First-principles data

- interface of GaPSb (68.75% Sb) with InGaAs (37.5% In), coherently strained to (110)-oriented InP: HSE06 with spin–orbit coupling hole barrier from the first layer into the second 0.430 eV, calculated second layer's gap 0.575 eV
- interface of In0.0625Al0.5Ga0.4375N with GaN, coherently strained to (10−10)-oriented GaN: HSE06 with spin–orbit coupling (remark: this method failed a lab check: barrier for holes) hole barrier from the first layer into the second -0.150 eV
- Sr0.5Ca0.5SnO3/YScO3 on KTaO3(001): a dielectric-dependent hybrid with spin–orbit coupling hole barrier from the first layer into the second -0.852 eV, calculated first layer's gap 4.670 eV, calculated second layer's gap 6.529 eV
- interface of Ge with AlGaAs (25% Al), coherently strained to (110)-oriented Ge: HSE06 with spin–orbit coupling hole barrier from the first layer into the second 0.737 eV, calculated first layer's gap 0.716 eV, calculated second layer's gap 1.63 eV
- interface of PbTiO3 with KNbO3, coherently strained to (001)-oriented PbTiO3: a dielectric-dependent hybrid with spin–orbit coupling hole barrier from the first layer into the second 1.025 eV, calculated first layer's gap 2.467 eV, calculated second layer's gap 2.958 eV
- interface of AlGaSb (37.5% Al) with ZnTe, coherently strained to (110)-oriented Al0.375Ga0.625Sb: HSE06 with spin–orbit coupling hole barrier from the first layer into the second 0.644 eV, calculated first layer's gap 1.048 eV, calculated second layer's gap 1.912 eV
- interface of MgSSe (12.5% Se) with GaPSb (50% Sb), coherently strained to (110)-oriented Si0.03125Ge0.96875: HSE06 with spin–orbit coupling hole barrier from the first layer into the second -2.797 eV, calculated first layer's gap 4.237 eV, calculated second layer's gap 1.034 eV
- interface of KNbO3 with SrHf0.75Ti0.25O3, coherently strained to (001)-oriented SrHf0.75Ti0.25O3: a dielectric-dependent hybrid with spin–orbit coupling hole barrier from the first layer into the second 0.359 eV, calculated first layer's gap 2.812 eV, calculated second layer's gap 4.862 eV
- interface of GaN with InAlN (6.25% In), coherently strained to (0001)-oriented AlN: HSE06 with spin–orbit coupling (remark: this method failed a lab check: barrier for holes) hole barrier from the first layer into the second 0.692 eV
- interface of β-Ga2O3 with β-Al0.75In0.25GaO3, coherently strained to (010)-oriented β-Ga2O3: a dielectric-dependent hybrid with spin–orbit coupling (remark: this method failed a lab check: barrier for holes) hole barrier from the first layer into the second -0.0178 eV